Task: estimate the DFT-r2SCAN result for Sr2CaTi3Pd6Sb6 (P3m1).
Answer: cell volume V 414.7 Å³, number of formula units Z 1 and volume per atom 23.04 Å³

Task: estimate the DFT-r2SCAN result for InAuI2 (C2/m, No. 12).
Answer: cell volume V (Z = 2) 322.6 Å³

Task: estimate the PET-OMAD-S+D3(BJ) (machine-learned potential) result for CdZn3S3Se (Cm, No. 8).
Answer: cell volume V (16 atoms) 330.9 Å³

Task: estimate the DFT-PBEsol result for Li2PbGeTe4 (I-42m, No. 121).
Answer: cell volume V (Z = 2) 456.6 Å³

Task: estimate the DFT-PBEsol result for GaAlNAs (P3m1).
Answer: cell volume V (4 atoms) 65.93 Å³ and volume per atom 16.48 Å³

Q: What does DFT-r2SCAN give for Cu2AuVSe4 (P-42m, No. 111)?
A: The cell volume V (8 atoms) is 187.2 Å³ and the volume per atom is 23.40 Å³.

Q: What does DFT-PBEsol give for TaNbWMo (F-43m, No. 216)?
A: The cell volume V is 262.6 Å³, the number of formula units Z is 4 and the volume per atom is 16.41 Å³.

Task: estimate the PET-OMat-S (machine-learned potential) result for BaAu2 (P6/mmm, No. 191).
Answer: cell volume V 88.15 Å³ and number of formula units Z 1

Q: What does DFT-r2SCAN give for Ag2BiF5 (Pnma, No. 62)?
A: The cell volume V is 456.6 Å³ and the number of atoms in the cell is 32.

Q: What does DFT-r2SCAN give for Cd4ZnS5 (Cmc2_1, No. 36)?
A: The cell volume V (40 atoms) is 963.6 Å³.

Q: What does DFT-PBEsol give for beta-Ga2Se3 (Cc)?
A: The cell volume V is 489.4 Å³ and the number of atoms in the cell is 20.

Task: estimate the PBE+D3 result for tin dioxide (R32, No. 155).
Answer: cell volume V (hexagonal axes) 710.4 Å³ and number of atoms in the cell 27